First-principles data

crystal & space group & case & functional & remark & result \\
\hline
amorphous Si61B26Zr13 oxide & - & - & r2SCAN+rVV10 & a learned potential made the glass & density 2.479 g/cm³; Young's modulus 51.713 GPa; mean coordination of the cations 3.856; mean bond length 1.635 Å; formation energy -2.928 eV/atom \\
Hf4RhCu & Cmmm & - & DFT-r2SCAN & - & reflectance at 589 nm 55.91 %; extinction coefficient at 589 nm 3.391; refractive index at 193 nm 1.497 \\
Chevrel phase CaMo6Se8 & - & - & DFT-r2SCAN & - & nearest neighbours (Mo–Se) 2.52 Å; nearest neighbours (Ca–Se) 2.84 Å \\
ErSH & P-6m2 & - & DFT-r2SCAN & - & formation energy -1.83 eV/atom \\
monoclinic Mg4W2O9 & C2/c, no. 15 & - & r2SCAN+U & - & magnetisation 0.15 T \\
orthorhombic KSb3O4Cl2 & Amm2, no. 38 & - & r2SCAN's bands fitted to HSE06's (with spin-orbit coupling) & - & band gap of the bands used, in HSE06 with spin-orbit coupling 2.94 eV \\
tetragonal ZrNiAl5 & P4/mmm, no. 123 & - & DFT-r2SCAN & - & interband ε2 (0.5 eV) 40; interband ε2 (0.75 eV) 32; interband ε2 (1 eV) 22; interband ε2 (1.25 eV) 21; interband ε2 (1.5 eV) 19; interband ε2 (2 eV) 19 \\
cubic Fe7Co & Im-3m, no. 229 & - & DFT-r2SCAN & - & states at the Fermi level per eV per atom of its element (Fe 3d) 0.71; states at the Fermi level per eV per atom of its element (Co 3d) 0.42 \\
tetragonal FrRbK2OI2 & I4mm, no. 107 & - & N12 & - & lowest optical phonon at the zone centre (negative if imaginary) 28.60 cm⁻¹; mean electronic relative permittivity 2.955; long-wavelength refractive index (mean over directions) 1.719 \\
Ba3FeSbO7 & I4mm & - & DFT-HSE06 & - & electronic permittivity 4.19; refractive index 2.05; birefringence 0.061; reflectance below the gap 0.118; electronic polarisability 22.3 Å³ per formula unit \\
L12 TiPt3 & Pm-3m & - & PBEsol + spin-orbit coupling & - & highest phonon energy 33 meV \\
Ta3VO8 & Cm & (010) surface, ending in half a plane of Ta3VO8 over Ta3VO8 & DFT-r2SCAN & - & mean surface energy 1.05 J/m²; mean tensile surface stress averaged over directions 0.6 N/m \\
tetragonal Fe2CuCo2NiCdGa & P-4m2, no. 115 & 2 + 2 superlattice & SevenNet-l3i5 (machine-learned potential) & - & formation energy 0.00 eV/atom \\
triclinic Y2As4O9 & P-1, no. 2 & - & DFT-r2SCAN & - & highest phonon frequency 857 cm-1; highest longitudinal phonon frequency at gamma 857 cm-1; mean phonon frequency 344 cm-1; Debye temperature of the mean phonon frequency 659 K; widest phonon gap 19 cm-1; zero point energy 63.9 meV/atom \\
monoclinic LiZn8GaSe2S8 & P2/m, no. 10 & - & r2SCAN+rVV10 & - & density 4.20 g/cm³; energy above competing phases 38 meV/atom; cohesive energy 3.36 eV/atom \\
tetragonal Tl2GeTe5 & P4/mbm, no. 127 & - & r2SCAN+rVV10 & - & bulk over shear modulus 2.11; longitudinal sound speed 2.45 km/s; transverse sound speed 1.32 km/s; mean sound speed 1.47 km/s; Debye temperature 138 K; minimum lattice thermal conductivity 0.28 W/(m K) \\